crystal  space group  system  theory  remark  result
film of hexagonal TaB₂(10-12) on cubic ScN(100)  -  -  r²SCAN+rVV10  -  shortest distance across 2.05 Å; interface dipole 0.685 eV
C₄H₆Mn₂O₆  P2₁/c, monoclinic  -  r²SCAN+SOC  -  magnetic anisotropy constant 0.068 MJ/m³; magnetic anisotropy energy 0.036 meV per magnetic atom
Im-3m Na(111) on R-3m Bi2Te3(0001)  -  -  r²SCAN+rVV10  -  shortest distance across 2.91 Å
CrIn₂S₆Sc  R3, rhombohedral  -  r2SCAN meta-GGA  -  magnetic moment 0.0 μB/atom
ordered Mg₀.₅Cd₀.₅Se₀.₅S₀.₅  R3m, rhombohedral  -  r²SCAN and r²SCAN+rVV10  -  refractive indices for light polarised (across c) 2.231; refractive indices for light polarised (along c) 2.200
Ca₅Sn₃  P6₃/mcm, hexagonal  -  r2SCAN meta-GGA  -  resistivity times mean free path along worst axis 64.8 ×10⁻¹⁶ Ω m²
C₁₅H₁₇N₃O₄  P-1, triclinic  -  r²SCAN+rVV10  -  electrons per atom (filled shells, N 2p) 3.9; band centre from the valence band top (filled shells, N 2p) -4.50 eV
β-Ga₂O₃/β-Ga₁.₂₅Al₀.₇₅O₃ heterojunction (substrate: β-Al₀.₇₅In₀.₂₅GaO₃(010))  -  -  a dielectric-dependent hybrid+SOC  this method failed a lab check: barrier for holes  hole barrier from the first layer into the second -0.017 eV
GeMnTa  P-62m, hexagonal  -  r2SCAN meta-GGA  the magnetic order is undecided  magnetic moment 0.3 μB/atom
chalcopyrite In₀.₅Ga₀.₅As  -  In_Ga center, in the growth limit that most favours this defect  r²SCAN+rVV10 with HSE06 band edges  -  formation energy with Fermi level in mid gap 0.08 eV
film of cubic GaAs(111)B on hexagonal CaIn₂P₂(0001), fit 2  -  -  r²SCAN+rVV10 with HSE06 band edges  -  valence offset (film less substrate) -0.301 eV; conduction offset (film less substrate) -0.137 eV
Bi₁₆HgO₄₈Sr₇  P-31m, trigonal  -  HSE06 hybrid DFT  -  density 7.21 g/cm³; energy above competing phases 42 meV/atom